Simulation summary

BaCePb (space group P4/nmm) was studied in r²SCAN, where its saturation magnetization equals 0.20 T and its spin polarization P at the Fermi energy equals 85 %.
a film of cubic C(100) on rhombohedral AlF3(01-12) was studied in r²SCAN+rVV10 with HSE06 band edges, where its ΔEv (film relative to the substrate) equals 6.58 eV and its ΔEc (film relative to the substrate) equals 1.14 eV.
Y2Hf4Al3N3 (space group C2/c) was studied in r²SCAN, where its N 2p PDOS per atom integrated over occupied states equals 4.0 and its EF-referenced center of mass of the occupied N 2p partial DOS equals -5.17 eV.
CrBrF6 (space group P2_1) was studied in r²SCAN+rVV10 shifted to the HSE06 gap, where its n(0) equals 1.62, its ε_inf equals 2.64, its refractive index at 589 nm equals 1.65, its long-wavelength birefringence equals 0.166, its Δn at 589 nm equals 0.178 and its νd equals 40.